Calculated properties

GdICl2 (C2/m, monoclinic) | r²SCAN+rVV10 | Néel transition temperature: 2.7 K | mean-field transition temperature TMF: 7.1 K | Weiss constant θ: -7.3 K | magnon bandwidth W: 0.52 meV | maximum spin-wave velocity: 0.24 km/s | min. magnon speed: 0.02 km/s
LaRbCs2F6 (P21/c, monoclinic) | r2SCAN | E above hull: 23 meV atom⁻¹ | cohesive energy (E_coh): 4.65 eV per atom | calculated density: 4.18 g cm⁻³
Nb2NiLaN4 (Cmcm, orthorhombic) | r2SCAN | theoretical band-gap energy: 0.00 eV
V4MnMgO12 (P1, triclinic) | r²SCAN+U | spin splitting between the valence band edges: 1.34 eV | absolute difference between majority- and minority-spin CBM energies: 0.30 eV
BiLa6AsO12 (R-3, rhombohedral) | r²SCAN+D3(BJ)-ATM | average high-frequency dielectric constant: 4.670 | directionally averaged long-wavelength refractive index: 2.161 | Δn (ne − no): -0.077
SrMnO3(111) covered by Mg2PN3(100) | r²SCAN+rVV10 | work of separation W_sep: 1.18 J m-2 | shortest interatomic distance across the interface: 1.92 Å | potential step due to the interface dipole: -0.547 eV
NiLaGe3 (I4mm, tetragonal) | HSE06 (remark: without LO-TO splitting) | highest-frequency Γ mode without LO–TO splitting: 245 cm⁻¹
CdZnTe2(001) contacted by Bi | r2SCAN | areal energy density of the interface: 0.51 J m-2